Within r2SCAN+rVV10, tetragonal MgBi<sub>2</sub> (P4/nmm) is found to have a V<sub>zz</sub>(Mg) of -1.91 ×10²¹ V/m², a Mg quadrupolar asymmetry parameter η<sub>Q</sub> of 0.00, a magnitude of the Mg quadrupole coupling constant of 9.21 MHz and a highest Mg NQR frequency of 2.76 MHz.

Within r²SCAN, rhombohedral ordered Sn<sub>0.5</sub>Si<sub>3.5</sub>Ge<sub>3</sub>C (R3m) (+1.6% biaxial strain parallel to (0001)) is found to have a strain-induced change in total energy of 6.355 meV atom⁻¹ and a mean in-plane stress σ<sub>∥</sub> (positive = tensile) of 3.307 GPa.

Within r2SCAN with HSE06 band edges, V<sub>Fe</sub> in beta-FeSi<sub>2</sub> (8f site, fractional coordinates 0, 0.19, 0.19) is found to have a (+/0) level relative to the valence band maximum of 0.63 eV and a (+/0) level's depth below the conduction band minimum of 0.96 eV.

tetragonal TaZnGaGe (I-4m2) was studied in r²SCAN, where its softest optical mode frequency at q = 0 (negative if unstable) equals 53.41 cm-1, its phonon-limited in-plane resistivity ρ<sub>ab</sub> at 300 K equals 41.86 μΩ cm, its ρ<sub>ph</sub>(300 K) along c equals 45.08 μΩ cm, its dimensionless electron–phonon coupling λ<sub>el</sub>-ph equals 0.561 and its conduction-electron mean free path at 300 K equals 4.480 nm.

monoclinic TlInTiF<sub>6</sub> (Cm) was studied in GGA-PBEsol, where its calculated largest energy gap near the Fermi level equals 2.602 eV and its calculated E<sub>gap</sub> (HOMO-LUMO) equals 2.602 eV.

WCoNiSi3 (Pmm2) was studied in r²SCAN, where its mean atomic volume equals 13.6 Å3/atom.

The (10-10) surface of SrGaGeH (P3m1) (ending in GaH over Ge and, on the other side, ending in Sr over Ge) was studied in r²SCAN, where its averaged surface energy E<sub>surf</sub> equals 0.86 J m-2, its energy of the lowest unoccupied surface state below the CBM equals 0.29 eV and its tensile surface stress averaged over both faces and all in-plane directions equals 1.1 N/m.

Within r2SCAN+rVV10, Sr2ZnZrSe5 (Cmc21) is found to have an elastic constant C<sub>11</sub> of 111 GPa, an elastic constant C<sub>12</sub> of 26.9 GPa, an elastic constant C<sub>13</sub> of 31.7 GPa, an elastic constant C<sub>22</sub> of 73.0 GPa, an elastic constant C<sub>23</sub> of 35.1 GPa and an elastic constant C<sub>33</sub> of 68.6 GPa.

Within MACE-MPA-0 (machine-learned potential), rhombohedral ordered Mg<sub>0.25</sub>Cd<sub>0.5</sub>Zn<sub>0.25</sub>Se (R3m) is found to have a softest optical mode frequency at q = 0 (negative if unstable) of 28.16 cm-1.

Within BEEF-vdW, Na2GeClBr3 (Immm) is found to have a softest optical mode frequency at q = 0 (negative if unstable) of -175.6 cm-1.

monoclinic Ag<sub>2</sub>CrO<sub>2</sub>(PO<sub>4</sub>) (C2/m) was studied in HSE06, where its highest Cr on-site moment magnitude within atom-centered spheres equals 0.90 μ_B and its highest O on-site moment magnitude within atom-centered spheres equals 0.19 μ_B.

Within MS-B86bl, tetragonal ordered Rb<sub>0.5</sub>K<sub>0.5</sub>BaP (P-4m2) is found to have a calculated E<sub>g</sub>^dir of 1.480 eV.

Within r2SCAN+rVV10, SrCaSn2Te4 (P2/m) is found to have an rms displacement of Sr along the a axis at 298 K of 0.110 Å, a root-mean-square displacement of strontium atoms along b at 298 K of 0.104 Å, a root mean square atomic displacement (Sr, ∥ c, 298 K) of 0.113 Å, an rms displacement of Ca along the a axis at 298 K of 0.118 Å, a root-mean-square displacement of calcium atoms along b at 298 K of 0.114 Å and a root mean square atomic displacement (Ca, ∥ c, 298 K) of 0.120 Å.

monoclinic Y<sub>3</sub>Ni<sub>2</sub>Ge<sub>4</sub> (C2/m) was studied in r²SCAN, where its optical reflectivity R at 450 nm equals 38 %, its optical reflectivity R at 550 nm equals 38 %, its optical reflectivity R at 633 nm equals 47 % and its optical reflectivity R at 650 nm equals 48 %.

Within r2SCAN+rVV10, tetragonal ordered BaTe<sub>0.25</sub>Se<sub>0.75</sub> (I4/mmm) is found to have a modulus of elasticity in shear of 22.1 GPa, a Young's modulus of 55.5 GPa, a ν of 0.26, a crystal density of 5.00 g/cm3, a K of 38.1 GPa and a universal anisotropy index (5G_V/G<sub>R</sub> + K<sub>V</sub>/K<sub>R</sub> − 6) of 1.2.

trigonal Mg<sub>7</sub>Cd<sub>5</sub>O<sub>12</sub> (P-3m1) was studied in the study of doping limits (r2SCAN, against HSE06's band edges), where its Fermi-level limit for hole doping, measured upward from the top of the valence band equals 0.01 eV and its n-type doping limit (E<sub>CBM</sub> − E<sub>F</sub>) equals -1.42 eV.

Within r2SCAN and r2SCAN+rVV10, hexagonal YInSeS (P-6m2) is found to have an ordinary refractive index of 2.799 and a refractive index for light polarized along the c axis of 2.972.

Al<sub>S</sub> in defect-spinel Al<sub>2</sub>S<sub>3</sub> (Wyckoff position 16h (0, 0.02, 0.41)) was studied in r2SCAN with HSE06 band edges (remark: further charges may be stable), where its E<sub>ZPL</sub> (hole capture, initial charge +1) equals 1.49 eV, its relaxation energy for hole capture in charge state +1 equals 0.49 eV, its average phonon energy for hole capture in charge state +1 equals 42 meV, its classical barrier ΔE<sub>b</sub> for non-radiative hole capture in the +1 charge state equals 0.51 eV, its vertical emission energy for radiative hole capture by the +1 state equals 1.00 eV and its photoluminescence linewidth at 300 K for recombination of a valence-band hole with the defect in charge state +1 equals 0.41 eV.

triclinic BaRuF<sub>6</sub> (P-1) was studied in r²SCAN, where its magnetic moment per atom equals 0.25 Bohr magnetons per atom.

Within r2SCAN with spin–orbit coupling, n-type carriers in tetragonal MgInAlS<sub>4</sub> (I-4) is found to have a peak thermoelectric power factor per relaxation time at 300 K of 2.3 ×10¹⁰ W/(m K² s), a peak thermoelectric power factor per relaxation time at 600 K of 6.1 ×10¹⁰ W/(m K² s) and a peak thermoelectric power factor per relaxation time at 900 K of 11 ×10¹⁰ W/(m K² s).

Within r2SCAN+U+rVV10, triclinic CrSbO<sub>2</sub>F<sub>6</sub> (P-1) is found to have an AFM–PM transition temperature T<sub>N</sub> of 4.2 K, a T<sub>ord</sub> (mean field) of 42 K, a Curie-Weiss temperature θ<sub>CW</sub> of -37 K, an energy span of the magnon dispersion of 13 meV, a maximum spin-wave velocity of 4.7 km s⁻¹ and a minimum spin-wave velocity of 0.92 km s⁻¹.

Within r²SCAN, the (321) cubic Ta<sub>3</sub>Ru<sub>4</sub>Cu surface (Im-3m) is found to have a surface energy σ of 2.86 J m-2.

Within GGA-PBEsol, tetragonal KGaF<sub>4</sub> (P4/mmm) is found to have a CBM effective mass of 0.52 mₑ.

Within revPBE, brunogeierite (Fe<sub>2</sub>GeO<sub>4</sub>) is found to have a magnetic moment per atom of 1.14 Bohr magnetons per atom.

tetragonal VIr<sub>8</sub> (I4/mmm) was studied in r2SCAN+rVV10, where its mean atomic volume equals 13.9 Å3/atom.

monoclinic CaCrGe<sub>2</sub>O<sub>6</sub> (P2<sub>1</sub>/c) was studied in r2SCAN+U, where its 2p orbital population per O atom (occupied states) equals 5.1 and its oxygen 2p band centre (filled states only, valence band top at zero) equals -5.37 eV.

Within MACE-MPA-0 (machine-learned potential), cubic NaSrCoH<sub>6</sub> (F-43m) is found to have a K<sub>0</sub> of 43 GPa.

hexagonal LaRu<sub>3</sub>B<sub>2</sub> (P6/mmm) was studied in GGA-PBEsol, where its enthalpy of formation equals -0.42 eV per atom.

orthorhombic Sr<sub>2</sub>BiInSe<sub>5</sub> (Cmc2<sub>1</sub>) was studied in r2SCAN+rVV10, where its V<sub>zz</sub>(Bi) equals -14.9 ×10²¹ V/m², its Bi quadrupolar asymmetry parameter η<sub>Q</sub> equals 0.16, its magnitude of the Bi quadrupole coupling constant equals 152 MHz, its highest Bi NQR frequency equals 25.3 MHz, its V<sub>zz</sub>(In) equals 8.40 ×10²¹ V/m² and its In quadrupolar asymmetry parameter η<sub>Q</sub> equals 0.86.

Within r2SCAN+rVV10, hexagonal Te<sub>2</sub>Se (P6<sub>3</sub>mc) is found to have an E above hull of 56 meV atom⁻¹, an E<sub>coh</sub> of 2.53 eV per atom, a crystal density of 6.07 g/cm3 and a formation energy E<sub>f</sub> calculated with spin–orbit coupling (SOC) of 0.046 eV per atom.

Within r²SCAN, tetragonal ScZrIn<sub>2</sub> (P4/mmm) is found to have a K<sub>0</sub> of 85 GPa.

clinohedrite (CaZnSiO<sub>4</sub>·H<sub>2</sub>O) was studied in r²SCAN (remark: signs depend on the cell's orientation), where its second-order nonlinear coefficient d<sub>32</sub> equals -0.77 pm/V, its second-order nonlinear coefficient d<sub>31</sub> equals 0.51 pm/V, its second-order nonlinear coefficient d<sub>33</sub> equals 0.32 pm/V, its second-order nonlinear coefficient d<sub>12</sub> equals 0.17 pm/V, its second-order nonlinear coefficient d<sub>13</sub> equals -0.07 pm/V and its second-order nonlinear coefficient d<sub>11</sub> equals 0.05 pm/V.